Simulation summary

Calculations on KTl$_2$Sn$_2$Br$_7$ (Imm2) with r2SCAN+rVV10 yield a m$_h$* (∥ a) of 0.13 m0.
With r2SCAN+rVV10, we obtain for C15H15Hf (P63/m) a pressure coefficient of the band gap dE_g/dP of -52.0 meV/GPa, a theoretical change in band gap per unit volumetric strain of 0.79 eV, a theoretical direct band gap deformation potential ∂E$_g$,dir/∂ln V of 0.75 eV and a bulk modulus B of 15.2 GPa.